Calculated properties

| Compound | Symmetry | Case | Method | Result |
|---|---|---|---|---|
| theta-Al2O3 | C2/m | H_i defect | DFT-HSE06 | (-1/+1) charge transition level above the VBM 4.34 eV; (-1/+1) charge transition level below the CBM 2.23 eV |
| MgAgCsS2 | Cmme | - | DFT-HSE06 | calculated min. direct gap 3.28 eV; calculated electronic band gap Eg with SOC included 3.24 eV |